Computed values

Q: What does hybrid DFT (HSE06) give for cubic double perovskite Ba2YbTaO6?
A: The volume of the conventional unit cell (40 atoms) is 592.0 Å³.